Calculated properties

Crystal & Space group & Case & Theory & Remark & Result \\
\hline
Sr₂Sn₄TeS₅ & #5 & - & PBEsol & doubtful & electron band mass 0.17 m_e \\
CdZn3Se3Te & Cm & - & WC & - & formation energy from the elements -0.47 eV/atom \\
ilmenite-type ZnGeO3 & R-3 & - & DD-r²SCANH with spin-orbit coupling & - & lowest direct band-to-band transition energy minus band gap in DD-r2SCANH 0.19 eV \\
C7H14N2O4 & P-1 & F on O's site, site 2i at 0.37 0.53 0.31 & r²SCAN+rVV10 with HSE06 band edges & - & ZPL (h⁺ capture at q = 0) 3.60 eV; Franck–Condon relaxation energy on hole trapping by the 0 charge state 2.13 eV; average phonon energy for hole capture in charge state 0 118 meV; ΔEb (classical, nonradiative hole capture, q = 0) 0.25 eV; PL peak position for radiative hole capture by the 0 charge state 1.47 eV; emission FWHM at 300 K for hole capture in charge state 0 1.20 eV \\
MgNi₂RuC & #123 & - & r²SCAN & - & ε2^inter(3 eV) 7.7; ε2^inter(5 eV) 5.9 \\
W2Si & I4/mcm & - & r²SCAN & - & CIELAB lightness L* 77; redness (a*) 0.00; b* (CIELAB color) -1; C* (CIELAB color) 1 \\
Cs₂CoTiS₄ & #70 & - & r²SCAN+rVV10 & - & energy above the hull (EAH) 0.0 meV per atom; crystal binding energy relative to isolated atoms 4.36 eV/atom; density 3.48 g/cm^3 \\
SrRuSi₂ & #11 & - & r²SCAN & - & avg. Im ε_inter for λ from 800 to 2500 nm 19 \\
BeO & F-43m & electrons & HSE06+SOC & - & Seebeck coefficient α for a doping density of 1e+18/cm³ at 900 K -635 μV K⁻¹; Seebeck coefficient α for a doping density of 1e+19/cm³ at 900 K -437 μV K⁻¹; Seebeck coefficient α for a doping density of 1e+20/cm³ at 900 K -244 μV K⁻¹; Seebeck coefficient α for a doping density of 1e+21/cm³ at 900 K -86 μV K⁻¹ \\
TaAl₁₄ & #136 & - & r²SCAN & - & plasma frequency ωp 4.66 eV; root-mean-square Fermi velocity 6.31 ×10⁵ m/s; ρλ 15.5 ×10⁻¹⁶ Ω m²; ħω_p,min 4.08 eV; maximum Drude plasma frequency 5.64 eV; figure of merit ρλ along the optimal transport axis 10.5 ×10⁻¹⁶ Ω m² \\
Tb2Rh3Si5 & C2/c & - & r²SCAN & - & N(EF) 0.38 per eV per atom \\
Li₄SmTb₃Se₈ & #166 & - & r²SCAN shifted to the HSE06 gap & 4f levels left out & calculated absorption threshold measured from the band-gap energy 1.06 eV; energy at which direct absorption first reaches 10 per micrometre 3.39 eV; direct-transition absorption coefficient α(589 nm) 0.00 per μm; ideal solar cell efficiency η (thickness L = 0.5 μm, direct absorption) 1.7 % \\
AuAsP₂O₈ & #12 & - & r²SCAN shifted to the HSE06 gap+SOC & - & long-wavelength refractive index 1.74; ε∞ 3.01; refractive index n (λ = 589 nm) 1.77; long-wavelength refractive-index anisotropy 0.078; birefringence at 589 nm 0.103; Abbe's number 20 \\
Co-B-Ta amorphous alloy (20 at.% B and 5 at.% Ta, balance Co) & - & - & r²SCAN & a learned potential made the glass & density 9.16 g/cm^3 \\
SrCeH₅ & #9 & - & r²SCAN & - & formation energy from the elements -0.64 eV/atom \\
SrPt₅Al₂ & #71 & - & r²SCAN & - & modulus of rigidity 60.1 GPa; Young modulus 159 GPa; Poisson's ratio σ 0.32; density 13.1 g/cm^3; incompressibility K 144 GPa; universal anisotropy 0.37 \\
V₂Co₃Ir₃ & #47 & - & r²SCAN & - & N(EF) 0.47 per eV per atom \\
C12H14Br2I4N2Pb & P21/c & - & r²SCAN+rVV10 & - & pressure coefficient of the band gap dE_g/dP -42.7 meV/GPa; calculated bandgap volume deformation potential αV 0.49 eV; calculated derivative of the smallest direct gap with respect to ln V 0.48 eV; incompressibility K 11.5 GPa \\
Ti₂Pt₃S₅Se₅ & #8 & two-dimensional crystal, 1 layer & r²SCAN+D3(BJ) & - & cleavage energy 0.38 J/m^2 \\
PtAlRhO₆ & #163 & - & r²SCAN & - & abs(m_spin) on Pt (SOC) 0.15 μB; abs(m_spin) on Rh (SOC) 0.51 μB; abs(m_spin) on O (SOC) 0.17 μB; net μ_spin (SOC) 1.91 μB per formula unit \\
InSnF₃ & #36 & - & r²SCAN+rVV10 & - & electric field gradient (EFG) Vzz at indium nuclei -9.17 ×10²¹ V/m²; In-site field-gradient asymmetry parameter 0.20; In quadrupolar coupling constant CQ (absolute value) 171 MHz; highest In NQR frequency 28.5 MHz; electric field gradient (EFG) Vzz at tin nuclei -18.7 ×10²¹ V/m²; Sn-site field-gradient asymmetry parameter 0.53 \\
thiospinel zinc thiochromite & - & - & r²SCAN & - & average Bader charge of Zn 0.98 e; average Bader charge of Cr 1.43 e; average Bader charge of S -0.96 e \\
C16H18Cs2N4O12V2 & P-1 & - & r²SCAN+rVV10 & - & electric field gradient (EFG) Vzz at cesium nuclei -9.69 ×10²¹ V/m²; Cs-site field-gradient asymmetry parameter 0.54; Cs quadrupolar coupling constant CQ (absolute value) 0.803 MHz; highest Cs NQR frequency 0.167 MHz; electric field gradient (EFG) Vzz at vanadium nuclei -5.90 ×10²¹ V/m²; V-site field-gradient asymmetry parameter 0.56 \\
NbPt₃ & #221 & - & PET-OMat-S (machine-learned potential) & - & longitudinal wave velocity of the polycrystalline aggregate 4.477 km/s; vt (polycrystal) 2.122 km/s; θD^el 282.0 K \\
Ta₃Ga₂N (310) & #213 & - & PBEsol & - & work function φ 4.23 eV \\
lithium perrhenate (LiReO₄) & #2 & - & r²SCAN & - & number of 5d electrons per rhenium atom in filled states 3.8; DOS-weighted average of E − E_VBM over occupied Re 5d states -4.00 eV; number of 2p electrons per oxygen atom in filled states 4.7; DOS-weighted average of E − E_VBM over occupied O 2p states -1.82 eV \\
TiRu₂O₇ & #136 & - & r²SCAN+rVV10 & - & calculated min. direct gap 0.13 eV \\
MgNb₂N₂ & #164 & - & vdW-DF-cx & - & volume per atom 12.1 Å³ per atom \\
PtAlTeO6 & P42nm & - & r²SCAN & - & formation energy from the elements -1.45 eV/atom \\
TbMn₂ & #63 & - & r²SCAN & - & number of 5d electrons per terbium atom in filled states 2.5; barycentre of the filled part of the Tb 5d band referenced to the Fermi energy -1.62 eV; number of 3d electrons per manganese atom in filled states 5.5; barycentre of the filled part of the Mn 3d band referenced to the Fermi energy -3.08 eV \\
ZrNbCo & #69 & - & r²SCAN & - & reflectivity at 450 nm 57 %; reflectivity at 550 nm 59 %; reflectivity at 633 nm 63 %; reflectivity at 650 nm 63 % \\
HZO (HfZrO₄) & #7 & substitutional La on the Zr site adjacent to substitutional Ti on the Hf site, an ordered alloy & HSE06 & the host may rearrange around La_Zr–Ti_Hf(+1) & total magnetic moment in charge state +1 2 μB \\